At the r2SCAN+U level, orthorhombic F₂La₂NiO₃ (110) in #66 (terminated by F over Ni, from the bulk band edges) shows a surface electron affinity (EA) of 2.0 eV.